Calculated properties

## Nb8Ru3IrCo12 (space group R-3m)
DFT-r2SCAN results
cell volume V (hexagonal axes): 950.2 Å³
number of atoms in the cell: 72